Compound & Space group & Method & Remark & Net magnetic moment [μB per formula unit] \\
\hline
Ni5Ir & C2/m & MS-PBEl & - & 4.32 \\
SnZnV6 & Pmm2 & r²SCAN & the magnetic order is undecided & 0.00 \\
Lu2PSe & I41/amd & r²SCAN+rVV10 & - & 0.00 \\
Ag4AuRh & Pmmm & r²SCAN & another spin order may be lower & 0.81 \\
RhSb2 & P21/c & GGA-PBEsol & - & 0.00 \\
TlCs2SbCl6 & Fm-3m & r²SCAN & - & 0.00 \\
Sn3O2 & P2 & r²SCAN+rVV10 & - & 0.00 \\
AlZn2MgBa & I-4m2 & r²SCAN & - & 0.46 \\
AlNiCo & I4mm & LDA (VWN) & another spin order may be lower & 0.61 \\
NiCo8LaSi4 & I4/mcm & r²SCAN & - & 8.88 \\
GaCuMn & P63/mmc & HSE & other calculations of this phase find no net moment & 3.99 \\
Sc2HgSiO6 & C2/c & r²SCAN+rVV10 & - & 0.00 \\
Fe2B & I4/mcm & MVS & - & 4.63 \\
WO3 & I4/mcm & r²SCAN & - & 0.00 \\
CuAl2-type FeGe2 & - & BEEF-vdW & other calculations of this phase find no net moment & 1.25 \\
C28H20CoN8O12 & C2 & r²SCAN+rVV10 & - & 3.00 \\
WMoO4 & P4/mmm & DFT-LDA & doubtful: a missing or small moment may come from starting with too little spin, or none; another spin order may be lower & 1.65 \\
RuTlBr6 & C2/m & r²SCAN+rVV10 & - & 0.00 \\
Co3IrNi & Cm & r²SCAN+rVV10 & another spin order may be lower & 7.31 \\
In6GdLa & P4/mmm & r²SCAN & - & 0.00 \\
anatase TiO2 & I41/amd & r²SCANh & - & 0.00 \\
Ba(ClO3)2·H2O & C2/c & r²SCAN & - & 0.00 \\
Mn2CuAgP2 & Pmm2 & DFT-LDA & - & 0.00 \\
Ni12Cu2Al13Ge2 & P-3m1 & r²SCAN & - & 0.00 \\